DFT results

1. monoclinic KAgSbBr5 (C2/c, #15): r2SCAN+rVV10 formation energy from the elements -0.90 eV/atom
2. tetragonal Ag5Zn4Sn (P4/mmm, #123): r2SCAN spectral width of the indefinite-permittivity range 0.00 eV, avg. Im ε_inter for λ from 800 to 2500 nm 49
3. orthorhombic SrCuScSe2S (Cmcm, #63), copper vacancy, at the chemical potential limit most favorable to the defect: r2SCAN with HSE06 band edges formation energy with the Fermi level at midgap -0.10 eV
4. monoclinic Pt2GeO6 (C2/m, #12), at a temperature of 600 K: r2SCAN+rVV10 50% quantile of the κL-weighted phonon frequency distribution 85 cm^-1, 90% quantile of the κL-weighted phonon frequency distribution 200 cm^-1